## pyrite-type zinc diselenide in Pa-3, cubic
r2SCAN results
mean Bader basin volume (Zn): 12.5 Å³
mean Bader basin volume (Se): 25.1 Å³

## F12Mn4Rb3 in Im-3m, cubic
HSE06 results
calculated band gap: 0.00 eV